r2SCAN meta-GGA run on Ga2Mn3CrC2 in P3m1, No. 156 finished: formation energy relative to the convex hull = 7 meV atom⁻¹, cohesive energy of the solid = 4.41 eV atom⁻¹, DOS at the Fermi level = 0.33 per eV per atom, bare Sommerfeld coefficient = 6.16 mJ/(mol K²), mass per unit volume = 6.90 g/cm³
r2SCAN meta-GGA run on Cu3Sc3GeSi2 in P-62m, No. 189 finished: formation energy relative to the convex hull = 11 meV atom⁻¹, cohesive energy of the solid = 4.80 eV atom⁻¹, DOS at the Fermi level = 0.17 per eV per atom, bare Sommerfeld coefficient = 3.51 mJ/(mol K²), mass per unit volume = 5.34 g/cm³